[r²SCAN+rVV10 shifted to the HSE06 gap] C15H21BrO2 (space group P21, no. 4): refractive index n (λ → ∞) = 1.72, electronic contribution to the dielectric constant = 2.96, refractive index at a wavelength of 589 nm = 1.75, long-wavelength birefringence = 0.058, Δn(589 nm) = 0.065, Abbe number = 34
[r²SCAN shifted to the HSE06 gap] Ga4GeS7 (space group Pc, no. 7): refractive index n (λ → ∞) = 2.37, electronic contribution to the dielectric constant = 5.61, refractive index at a wavelength of 589 nm = 2.49, long-wavelength birefringence = 0.079, Δn(589 nm) = 0.104, Abbe number = 15
[r²SCAN+U+rVV10 shifted to the HSE06 gap] RbMgMoCl6 (space group P312, no. 149): refractive index n (λ → ∞) = 1.73, electronic contribution to the dielectric constant = 3.00, refractive index at a wavelength of 589 nm = 1.77, long-wavelength birefringence = 0.017, Δn(589 nm) = 0.021, Abbe number = 30
[r²SCAN+rVV10 shifted to the HSE06 gap] K3UPu2S6 (space group C2/m): refractive index n (λ → ∞) = 2.96, electronic contribution to the dielectric constant = 8.77, refractive index at a wavelength of 589 nm = 2.21, long-wavelength birefringence = 1.073, Δn(589 nm) = 0.136, direct absorption onset at α = 1 μm⁻¹ = 0.78 eV
[r²SCAN shifted to the HSE06 gap] NaSc(SeO3)2 (space group Pnma, no. 62): refractive index n (λ → ∞) = 1.82, electronic contribution to the dielectric constant = 3.32, refractive index at a wavelength of 589 nm = 1.86, long-wavelength birefringence = 0.110, Δn(589 nm) = 0.120, Abbe number = 36
[r²SCAN shifted to the HSE06 gap] Sr2ZrGeO6 (space group Fm-3m, no. 225): refractive index n (λ → ∞) = 1.95, electronic contribution to the dielectric constant = 3.81, refractive index at a wavelength of 589 nm = 1.98, Abbe number = 46, direct absorption onset at α = 1 μm⁻¹ = 6.15 eV, calculated E_onset − Eg = 0.23 eV
[r²SCAN shifted to the HSE06 gap] BeP2O6 (space group P21/c, no. 14): refractive index n (λ → ∞) = 1.56, electronic contribution to the dielectric constant = 2.43, refractive index at a wavelength of 589 nm = 1.57, long-wavelength birefringence = 0.025, Δn(589 nm) = 0.025, Abbe number = 93
[r²SCAN+rVV10 shifted to the HSE06 gap] KNaNpCl6 (space group P-31c, no. 163): refractive index n (λ → ∞) = 1.65, electronic contribution to the dielectric constant = 2.72, refractive index at a wavelength of 589 nm = 1.67, long-wavelength birefringence = 0.010, Δn(589 nm) = 0.011, Abbe number = 36